Simulation summary

At the r²SCAN+rVV10 level, NaAgTe6 [Pm-3m] shows a unit cell volume of 232.6 Å³, a number of atoms in the cell of 8 and a volume per atom of 29.08 Å³.

According to MACE-MPA-0 (machine-learned potential), V3Zn [Pm-3n] has a unit cell volume of 107.6 Å³ and a number of atoms in the cell of 8.

At the PBEsol level, Pt₂Cs₃Se₄ [#15] shows a unit cell volume of 1253 Å³ and a number of formula units Z of 4.

At the SevenNet-0 (machine-learned potential) level, Rh₂ScSi₂ [#139] shows a unit cell volume (10 atoms) of 157.2 Å³.

According to r2SCAN, AlRhNiMn₄Ge [#25] has a unit cell volume (Z = 1) of 107.4 Å³.

At the r2SCAN level, Sr2Rh4AuSb3 [P-4m2] shows a unit cell volume (10 atoms) of 216.8 Å³ and a volume per atom of 21.68 Å³.

According to PBE, TaW2CN2 [Amm2] has a unit cell volume (Z = 2) of 127.4 Å³ and a volume per atom of 10.62 Å³.

According to r2SCAN, Hf₄₈Mg₁₅GeN₁₆ [#42] has a unit cell volume (320 atoms) of 5635 Å³.

At the r²SCAN+rVV10 level, PtRb₆S₂ [#71] shows a unit cell volume of 690.8 Å³ and a number of formula units Z of 2.

At the r2SCAN level, NaCl-type ThN shows a unit cell volume (Z = 4) of 138.2 Å³ and a volume per atom of 17.27 Å³.

At the PET-OMat-S (machine-learned potential) level, Al₃In₄Sb₂As₅ [#160] shows a unit cell volume (hexagonal axes) of 1209 Å³ and a number of formula units Z of 3.

According to HSE06, CoZrSi [#129] has a unit cell volume (Z = 2) of 88.44 Å³ and a volume per atom of 14.74 Å³.

At the LDA level, CaWO4 [I41/a] shows a unit cell volume of 292.3 Å³ and a number of atoms in the cell of 24.

At the PBEsol level, Al₅BN₆ [#146] shows a unit cell volume (hexagonal axes) of 345.8 Å³, a number of formula units Z of 3 and a volume per atom of 9.606 Å³.

According to PBE, 1T-TiLiS₂ has a unit cell volume (Z = 1) of 64.53 Å³ and a volume per atom of 16.13 Å³.

According to r2SCAN, Zn₉Ni₃Zr [#12] has a unit cell volume (Z = 2) of 352.6 Å³ and a volume per atom of 13.56 Å³.

According to r2SCAN, Zn₃Co₄Ta [#139] has a unit cell volume (16 atoms) of 197.8 Å³.

According to MACE-MPA-0+D3(BJ) (machine-learned potential), Li2SrSe2 [P-3m1] has a unit cell volume of 112.6 Å³ and a number of formula units Z of 1.

At the r2SCAN level, GaPt₄Co₄ [#139] shows a unit cell volume (18 atoms) of 241.7 Å³.

According to HSE06, MgCdZn4Te6 [P3m1] has a unit cell volume of 369.5 Å³ and a number of atoms in the cell of 12.

According to r²SCAN+U, Mo₂MnCaO₈ [#119] has a unit cell volume (24 atoms) of 337.0 Å³ and a volume per atom of 14.04 Å³.

According to rVV10, NbSn3SSe7 [P3m1] has a unit cell volume of 306.9 Å³, a number of formula units Z of 1 and a volume per atom of 25.58 Å³.

According to PBE, Hg₉Fe₂K [#191] has a unit cell volume (12 atoms) of 308.2 Å³ and a volume per atom of 25.68 Å³.

According to B3LYP, CsGdCdSe3 [Cmcm] has a unit cell volume of 840.0 Å³, a number of formula units Z of 4 and a volume per atom of 35.00 Å³.

According to r2SCAN, Sc₂PBi [#194] has a unit cell volume (Z = 2) of 181.1 Å³.

According to vdW-DF2, Ag₂MgSiS₄ [#121] has a unit cell volume (Z = 2) of 385.0 Å³ and a volume per atom of 24.06 Å³.

At the r2SCAN level, TiMg₂O₄ [#74] shows a unit cell volume of 596.9 Å³ and a number of formula units Z of 8.

According to BEEF-vdW, AgIO3 [Pca21] (remark: it relaxed far from the starting structure) has a unit cell volume of 701.2 Å³, a number of atoms in the cell of 40 and a volume per atom of 17.53 Å³.

According to r2SCAN, OsY₁₁F₃₆ [#1] has a unit cell volume of 548.6 Å³ and a number of atoms in the cell of 48.

At the r²SCAN+U+rVV10 level, PbMgMnBr6 [P-31c] shows a unit cell volume of 530.3 Å³ and a number of formula units Z of 2.

At the r2SCAN level, Fe₂W₃SiC₃ [#38] shows a unit cell volume (18 atoms) of 193.7 Å³.

According to r²SCAN+U, TiAl₂MnO₆ [#146] has a unit cell volume (hexagonal axes) of 286.2 Å³, a number of formula units Z of 3 and a volume per atom of 9.540 Å³.